Computed values

compound & symmetry & method & result & experiment \\
\hline
Al1 B1 Co1 Cr1 Se6 & P$\bar{3}$, no. 147 & r²SCAN+rVV10 & density 5.09 g/cm³; decomposition energy ΔE$_d$ (compound minus competing phases) 68 meV/atom; cohesive energy (E$_{coh}$) 4.06 eV atom⁻¹; Fermi-level density of states 0.24 per eV per atom & - \\
Ga1 Hf3 Mn2 N1 & Fd$\bar{3}$m, no. 227 & r2SCAN & density 11.14 g/cm³; decomposition energy ΔE$_d$ (compound minus competing phases) -4 meV/atom; cohesive energy (E$_{coh}$) 5.55 eV atom⁻¹; Fermi-level density of states 0.46 per eV per atom & - \\
Cs2 Na1 P1 & P6$_3$/mmc, no. 194 & PBEsol & density 3.506 g/cm³; average nearest-neighbor distance ⟨d$_{NN}$⟩ 3.290 Å; lattice parameter a 5.198 Å; Cs-site bond length averaged over the 11 nearest neighbours 3.796 Å & - \\
Ga1 P1 S2 Se2 & P222, no. 16 & r²SCAN+rVV10 & density 3.34 g/cm³; decomposition energy ΔE$_d$ (compound minus competing phases) 54 meV/atom; cohesive energy (E$_{coh}$) 3.40 eV atom⁻¹ & - \\
Ni1 Pt4 Sb4 & P6$_3$/mmc, no. 194 & r2SCAN & density 12.67 g/cm³; decomposition energy ΔE$_d$ (compound minus competing phases) 116 meV/atom; cohesive energy (E$_{coh}$) 4.46 eV atom⁻¹; Fermi-level density of states 0.53 per eV per atom & - \\
Mn1 S4 Sc2 & Fd$\bar{3}$m, no. 227 & r2SCAN & density 3.04 g/cm³; decomposition energy ΔE$_d$ (compound minus competing phases) -14 meV/atom; cohesive energy (E$_{coh}$) 5.20 eV atom⁻¹ & density = 3.03 g/cm³ (spinel, X-ray density, X-ray diffraction) \\
Ba1 C3 Mg2 Y2 & R$\bar{3}$m, no. 166 & r2SCAN & density 4.33 g/cm³; decomposition energy ΔE$_d$ (compound minus competing phases) 479 meV/atom; cohesive energy (E$_{coh}$) 4.42 eV atom⁻¹; Fermi-level density of states 0.60 per eV per atom & - \\
Ag3 Au1 O4 S1 Te1 & P2$_1$3, no. 198 & r2SCAN & density 7.40 g/cm³; cohesive energy (E$_{coh}$) 3.51 eV atom⁻¹ & - \\